At the r2SCAN level, scandium platinum aluminum silicide (ScPtAlSi) [No. 12] shows a PDOS(EF) of scandium 3d orbitals per eV per atom of Sc of 0.53, a PDOS(EF) of platinum 5d orbitals per eV per atom of Pt of 0.11, a PDOS(EF) of aluminum 3p orbitals per eV per atom of Al of 0.16 and a PDOS(EF) of silicon 3p orbitals per eV per atom of Si of 0.13. At the r2SCAN+U level, iron tin iridium oxide (FeSnIrO₆) [No. 163] shows a PDOS(EF) of iron 3d orbitals per eV per atom of Fe of 0.020, a PDOS(EF) of tin 5s orbitals per eV per atom of Sn of 0.040, a PDOS(EF) of tin 5p orbitals per eV per atom of Sn of 0.021, a PDOS(EF) of iridium 5d orbitals per eV per atom of Ir of 1.20 and a PDOS(EF) of oxygen 2p orbitals per eV per atom of O of 0.15. According to r2SCAN, HfZrTiNi₃PdAs₄ [No. 6] has a PDOS(EF) of hafnium 5d orbitals per eV per atom of Hf of 0.14, a PDOS(EF) of zirconium 4d orbitals per eV per atom of Zr of 0.18, a PDOS(EF) of titanium 3d orbitals per eV per atom of Ti of 0.30, a PDOS(EF) of nickel 3d orbitals per eV per atom of Ni of 0.14, a PDOS(EF) of palladium 4d orbitals per eV per atom of Pd of 0.054 and a PDOS(EF) of arsenic 4s orbitals per eV per atom of As of 0.004. At the r2SCAN level, CaFe4Al8 [I4/mmm] shows a PDOS(EF) of calcium 3d orbitals per eV per atom of Ca of 0.29, a PDOS(EF) of iron 3d orbitals per eV per atom of Fe of 0.87 and a PDOS(EF) of aluminum 3p orbitals per eV per atom of Al of 0.20. At the r2SCAN level, Mg₁₄ZnAl intermetallic [No. 38] shows a PDOS(EF) of zinc 3d orbitals per eV per atom of Zn of 0.006 and a PDOS(EF) of aluminum 3p orbitals per eV per atom of Al of 0.51. According to r2SCAN, Zr₂BS MAX phase has a PDOS(EF) of zirconium 4d orbitals per eV per atom of Zr of 0.65, a PDOS(EF) of boron 2p orbitals per eV per atom of B of 0.14 and a PDOS(EF) of sulfur 3p orbitals per eV per atom of S of 0.071. At the r2SCAN level, CaLaMg₄Pt₂ intermetallic [No. 38] shows a PDOS(EF) of calcium 3d orbitals per eV per atom of Ca of 0.54, a PDOS(EF) of lanthanum 5d orbitals per eV per atom of La of 1.24, a PDOS(EF) of lanthanum 4f orbitals per eV per atom of La of 0.15 and a PDOS(EF) of platinum 5d orbitals per eV per atom of Pt of 0.16. According to r2SCAN, Pd2Pt7CuSb2 [Cmmm] has a PDOS(EF) of palladium 4d orbitals per eV per atom of Pd of 0.33, a PDOS(EF) of platinum 5d orbitals per eV per atom of Pt of 0.79, a PDOS(EF) of copper 3d orbitals per eV per atom of Cu of 0.21, a PDOS(EF) of antimony 5s orbitals per eV per atom of Sb of 0.081 and a PDOS(EF) of antimony 5p orbitals per eV per atom of Sb of 0.29.